Calculated properties

With r2SCAN, we obtain for Ba3V2S8 (C2/c) a net magnetic moment of 0.00 μB/formula unit.
Calculations on trigonal V<sub>7</sub>N<sub>9</sub> (P-31m) with r2SCAN yield a net magnetic moment of 0.00 μB/formula unit.
Calculations on tetragonal Mg<sub>5</sub>O<sub>4</sub>Te (P-42<sub>1</sub>m) with r2SCAN yield a net magnetic moment of 0.00 μB/formula unit.
Calculations on tetragonal GaHg<sub>2</sub>AgTe<sub>4</sub> (I-4) with HSE06+D3 yield a net magnetic moment of 0.00 μB/formula unit.